Simulation summary

Q: What does r2SCAN+rVV10 with HSE06 band edges give for O on P's site in Ca6Bi2AsP (P21/c) (in the growth that favours it most)?
A: The formation energy with Fermi level at valence band top (charge +1) is 0.69 eV, the formation energy with Fermi level at valence band top (charge 0) is 2.05 eV and the formation energy with Fermi level at valence band top (charge -1) is 3.91 eV.

Q: What does r2SCAN+rVV10 with HSE06 band edges give for a vacant Se site in ordered MoSe$_{0.5}$S$_{1.5}$ (No. 156) (in the growth that favours it most)?
A: The formation energy with Fermi level at valence band top (charge 0) is 1.48 eV, the formation energy with Fermi level at valence band top (charge -1) is 2.52 eV and the formation energy with Fermi level at valence band top (charge -2) is 4.02 eV.

Task: estimate the r2SCAN with HSE06 band edges result for Sb substituting for Sn in Ruddlesden-Popper Ba$_2$SnO$_4$ (in the growth that favours it most).
Answer: formation energy with Fermi level at valence band top (charge +1) -3.20 eV and formation energy with Fermi level at valence band top (charge -1) 4.82 eV

Task: estimate the r2SCAN with HSE06 band edges result for a vacant Te site in La$_2$O$_2$Te (No. 139) (in the growth that favours it most) (remark: further charges may be stable).
Answer: formation energy with Fermi level at valence band top (charge +2) -3.73 eV, formation energy with Fermi level at valence band top (charge +1) -2.11 eV and formation energy with Fermi level at valence band top (charge 0) 0.06 eV

Q: What does r2SCAN with HSE06 band edges give for Cl on O's site in rutile SnO2 (P42/mnm) (in the growth that favours it most) (remark: further charges may be stable)?
A: The formation energy with Fermi level at valence band top (charge 0) is 2.83 eV.

Q: What does r2SCAN with HSE06 band edges give for an interstitial Li atom in 27R-SiC (in the growth that favours it most)?
A: The formation energy with Fermi level at valence band top (charge +1) is -0.12 eV and the formation energy with Fermi level at valence band top (charge 0) is 2.74 eV.

Task: estimate the r2SCAN+rVV10 with HSE06 band edges result for the Tl self-interstitial in TlDySe$_2$ (No. 166) (in the growth that favours it most).
Answer: formation energy with Fermi level at valence band top (charge +1) 1.29 eV, formation energy with Fermi level at valence band top (charge 0) 2.26 eV and formation energy with Fermi level at valence band top (charge -1) 3.79 eV

Q: What does r2SCAN+rVV10 with HSE06 band edges give for Mg on Cu's site in La3Cu3Bi4 (I-43d) (in the growth that favours it most)?
A: The formation energy with Fermi level at valence band top (charge +1) is 0.90 eV and the formation energy with Fermi level at valence band top (charge 0) is 1.43 eV.

Task: estimate the r2SCAN with HSE06 band edges result for Al substituting for Sn in SrSnS$_3$ (No. 62) (in the growth that favours it most).
Answer: formation energy with Fermi level at valence band top (charge +1) 1.18 eV, formation energy with Fermi level at valence band top (charge 0) 1.37 eV and formation energy with Fermi level at valence band top (charge -1) 1.82 eV

Task: estimate the r2SCAN with HSE06 band edges result for Se vacancy in Cu2ZnGeSe2S2 (Pmn21) (in the growth that favours it most) (remark: further charges may be stable).
Answer: formation energy with Fermi level at valence band top (charge 0) 1.61 eV

Q: What does r2SCAN+rVV10 with HSE06 band edges give for S vacancy in Sr4Se3S (R-3m) (in the growth that favours it most) (remark: further charges may be stable)?
A: The formation energy with Fermi level at valence band top (charge +2) is -3.35 eV, the formation energy with Fermi level at valence band top (charge +1) is -2.11 eV and the formation energy with Fermi level at valence band top (charge 0) is 0.40 eV.

Q: What does r2SCAN with HSE06 band edges give for the Ti self-interstitial in ordered Hf$_{0.25}$Ti$_{0.75}$O$_2$ (No. 2) (in the growth that favours it most) (remark: further charges may be stable)?
A: The formation energy with Fermi level at valence band top (charge +4) is -10.04 eV, the formation energy with Fermi level at valence band top (charge +3) is -7.64 eV and the formation energy with Fermi level at valence band top (charge +2) is -4.59 eV.

Q: What does r2SCAN+rVV10 with HSE06 band edges give for Te on Sb's site in Sb4Se3S3 (Pmc21) (site 2b at 0.5 0.21 0.62, in the growth that favours it most)?
A: The formation energy with Fermi level at valence band top (charge +1) is -0.51 eV, the formation energy with Fermi level at valence band top (charge 0) is 0.77 eV and the formation energy with Fermi level at valence band top (charge -1) is 1.61 eV.

Q: What does r2SCAN with HSE06 band edges give for N substituting for O in Mg$_3$TeO$_6$ (No. 146) (site 9b at 0.04 0.7 0.77, in the growth that favours it most)?
A: The formation energy with Fermi level at valence band top (charge +1) is 2.76 eV, the formation energy with Fermi level at valence band top (charge 0) is 4.14 eV and the formation energy with Fermi level at valence band top (charge -1) is 7.18 eV.

Task: estimate the r2SCAN with HSE06 band edges result for As on P's site in Ag2P3 (C2/m) (site 4i at 0.32 0 0.03, in the growth that favours it most).
Answer: formation energy with Fermi level at valence band top (charge 0) 0.10 eV

Task: estimate the r2SCAN with HSE06 band edges result for C on N's site in GaAlN2 (P3m1) (site 1b at 1/3 2/3 0.87, in the growth that favours it most).
Answer: formation energy with Fermi level at valence band top (charge +3) 2.78 eV, formation energy with Fermi level at valence band top (charge 0) 2.91 eV and formation energy with Fermi level at valence band top (charge -1) 4.33 eV

Task: estimate the r2SCAN+rVV10 with HSE06 band edges result for Co substituting for Sc in YScSe$_3$ (No. 12) (site 2a at 0 0 0, in the growth that favours it most).
Answer: formation energy with Fermi level at valence band top (charge +2) 1.88 eV, formation energy with Fermi level at valence band top (charge +1) 1.38 eV, formation energy with Fermi level at valence band top (charge 0) 1.21 eV, formation energy with Fermi level at valence band top (charge -1) 1.77 eV and formation energy with Fermi level at valence band top (charge -2) 3.18 eV

Task: estimate the r2SCAN+rVV10 with HSE06 band edges result for an interstitial H atom in Sr$_2$YAlTe$_5$ (No. 36) (in the growth that favours it most).
Answer: formation energy with Fermi level at valence band top (charge +1) 0.88 eV and formation energy with Fermi level at valence band top (charge -1) 2.45 eV

Q: What does r2SCAN with HSE06 band edges give for As on Si's site in BaSiF6 (R-3m) (in the growth that favours it most) (remark: further charges may be stable)?
A: The formation energy with Fermi level at valence band top (charge +1) is -4.00 eV, the formation energy with Fermi level at valence band top (charge 0) is 0.64 eV, the formation energy with Fermi level at valence band top (charge -1) is 6.09 eV, the formation energy with Fermi level at valence band top (charge -2) is 14.84 eV and the formation energy with Fermi level at valence band top (charge -3) is 23.56 eV.

Task: estimate the r2SCAN+rVV10 with HSE06 band edges result for an interstitial H atom in ThNBr (No. 129) (in the growth that favours it most).
Answer: formation energy with Fermi level at valence band top (charge +1) -0.52 eV and formation energy with Fermi level at valence band top (charge -1) 4.41 eV

Task: estimate the r2SCAN+rVV10 with HSE06 band edges result for O on As's site in Ba3As14 (P21/c) (site 4e at 0.39 0.56 0.82, in the growth that favours it most).
Answer: formation energy with Fermi level at valence band top (charge +1) 0.87 eV, formation energy with Fermi level at valence band top (charge 0) 1.61 eV and formation energy with Fermi level at valence band top (charge -1) 2.46 eV

Task: estimate the r2SCAN+rVV10 with HSE06 band edges result for O substituting for Se in cinnabar-type HgSe (in the growth that favours it most) (remark: further charges may be stable).
Answer: formation energy with Fermi level at valence band top (charge +3) 0.61 eV, formation energy with Fermi level at valence band top (charge +2) 0.58 eV, formation energy with Fermi level at valence band top (charge 0) 0.78 eV, formation energy with Fermi level at valence band top (charge -1) 2.41 eV and formation energy with Fermi level at valence band top (charge -2) 3.96 eV

Task: estimate the r2SCAN+rVV10 with HSE06 band edges result for an interstitial H atom in ordered GeSe$_{0.5}$S$_{0.5}$ (No. 11) (in the growth that favours it most).
Answer: formation energy with Fermi level at valence band top (charge +1) 0.90 eV, formation energy with Fermi level at valence band top (charge 0) 2.12 eV and formation energy with Fermi level at valence band top (charge -1) 2.38 eV

Task: estimate the r2SCAN+rVV10 with HSE06 band edges result for a vacant Mg site in ordered Mg$_{0.2}$Cd$_{0.8}$Se (No. 82) (in the growth that favours it most) (remark: further charges may be stable).
Answer: formation energy with Fermi level at valence band top (charge +4) 1.81 eV, formation energy with Fermi level at valence band top (charge +3) 1.37 eV, formation energy with Fermi level at valence band top (charge +2) 1.32 eV, formation energy with Fermi level at valence band top (charge 0) 2.33 eV, formation energy with Fermi level at valence band top (charge -1) 2.79 eV and formation energy with Fermi level at valence band top (charge -2) 3.84 eV

Task: estimate the r2SCAN with HSE06 band edges result for a vacant Ba site in ordered Ba$_{0.75}$Sr$_{0.25}$O (No. 65) (site 2a at 0 0 0, in the growth that favours it most) (remark: further charges may be stable).
Answer: formation energy with Fermi level at valence band top (charge -1) 2.57 eV and formation energy with Fermi level at valence band top (charge -2) 3.10 eV

Task: estimate the r2SCAN with HSE06 band edges result for Si substituting for Ga in ordered Ga$_{1.5}$Al$_{0.5}$O$_3$ (No. 148) (site 6c at 0 0 0.07, in the growth that favours it most).
Answer: formation energy with Fermi level at valence band top (charge +1) -2.86 eV and formation energy with Fermi level at valence band top (charge 0) 2.40 eV

Q: What does r2SCAN with HSE06 band edges give for N on Ge's site in MgGeN2 (I-42d) (in equilibrium with the phases into which the crystal would decompose)?
A: The formation energy with Fermi level at valence band top (charge +1) is 6.26 eV, the formation energy with Fermi level at valence band top (charge 0) is 8.46 eV and the formation energy with Fermi level at valence band top (charge -1) is 11.50 eV.

Q: What does r2SCAN+rVV10 with HSE06 band edges give for the S self-interstitial in Ba$_3$TiS$_5$ (No. 140) (in the growth that favours it most)?
A: The formation energy with Fermi level at valence band top (charge +2) is 0.44 eV, the formation energy with Fermi level at valence band top (charge +1) is 0.47 eV, the formation energy with Fermi level at valence band top (charge 0) is 0.79 eV, the formation energy with Fermi level at valence band top (charge -1) is 2.91 eV and the formation energy with Fermi level at valence band top (charge -2) is 4.65 eV.

Task: estimate the r2SCAN with HSE06 band edges result for the In self-interstitial in In$_2$Ti$_2$O$_7$ (No. 12) (in the growth that favours it most).
Answer: formation energy with Fermi level at valence band top (charge +3) -6.94 eV, formation energy with Fermi level at valence band top (charge +2) -3.36 eV, formation energy with Fermi level at valence band top (charge +1) -0.30 eV, formation energy with Fermi level at valence band top (charge 0) 3.86 eV and formation energy with Fermi level at valence band top (charge -1) 8.07 eV

Q: What does r2SCAN with HSE06 band edges give for a vacant Sn site in TiSn$_7$O$_{16}$ (No. 71) (site 4i at 0 0 0.25, in the growth that favours it most)?
A: The formation energy with Fermi level at valence band top (charge 0) is 8.20 eV, the formation energy with Fermi level at valence band top (charge -1) is 9.99 eV and the formation energy with Fermi level at valence band top (charge -3) is 13.38 eV.

Q: What does r2SCAN+rVV10 with HSE06 band edges give for Al substituting for Mg in MgGa$_2$Se$_2$S$_2$ (No. 166) (in the growth that favours it most)?
A: The formation energy with Fermi level at valence band top (charge +1) is -1.78 eV, the formation energy with Fermi level at valence band top (charge 0) is 0.57 eV and the formation energy with Fermi level at valence band top (charge -1) is 3.57 eV.

Task: estimate the r2SCAN with HSE06 band edges result for the S self-interstitial in MgAl$_2$S$_4$ (No. 62) (in the growth that favours it most).
Answer: formation energy with Fermi level at valence band top (charge -2) 8.23 eV